First-principles data

formula & symmetry & functional & result \\
\hline
LiBaB$_{9}$O$_{15}$ & R-3c & revPBE & unit-cell volume (hexagonal axes) 1917 Å³; number of formula units Z 6; volume per atom 12.29 Å³ \\
WMoRh6 & P-6m2 & MACE-MPA-0 (machine-learned potential) & cell volume V 114.7 Å³; number of formula units Z 1 \\
Cs$_{6}$RhPd$_{23}$Te$_{12}$ & Immm & r2SCAN meta-GGA & cell volume 2157 Å³; number of formula units Z 2 \\
Zn5S3Se2 & R3m & PET-MAD-S 1.6 (machine-learned potential) & cell volume V (hexagonal axes) 624.9 Å³; number of atoms in the cell 30 \\
V$_{3}$C$_{2}$ & Cmcm & SevenNet-0 (machine-learned potential) & cell volume (Z = 4) 195.1 Å³ \\
FeTeS & P2/m & mBEEF & volume of the conventional unit cell (Z = 2) 105.4 Å³ \\
PaHfC$_{2}$ & R-3m & r2SCAN meta-GGA & unit cell volume (hexagonal axes, Z = 3) 174.1 Å³ \\
Li$_{6}$O$_{2}$Te & Fd-3m & r2SCAN meta-GGA & unit-cell volume (Z = 8) 943.9 Å³; volume per atom 13.11 Å³ \\
CuSiAsS & R3m & DFT (PBEsol) & unit cell volume (hexagonal axes) 225.3 Å³; number of formula units Z 3 \\
Li$_{5}$AuO$_{4}$ & C2/m & DFT-LDA & unit cell volume 193.6 Å³; number of formula units Z 2 \\
KSn2As2 & R-3m & r2SCAN meta-GGA & unit cell volume (hexagonal axes) 428.2 Å³; number of formula units Z 3; volume per atom 28.55 Å³ \\
hexagonal diamond Si & P63/mmc & r2SCAN meta-GGA & unit cell volume 80.65 Å³; number of atoms in the cell 4 \\
HgAsS$_{2}$Br & P2$_{1}$/m & r2SCAN+rVV10 & cell volume 262.1 Å³; number of formula units Z 2 \\
CsVN$_{2}$ & Fd-3m & vdW-DF3-opt2 & cell volume 576.0 Å³; number of atoms in the cell 32 \\
D022 TaAl$_{3}$ & I4/mmm & DFT (PBEsol) & volume of the unit cell 124.7 Å³; number of atoms in the cell 8 \\
γ-CuTi-type ZrAg & - & MEAM (force field) & conventional cell volume 79.86 Å³; number of atoms in the cell 4; volume per atom 19.97 Å³ \\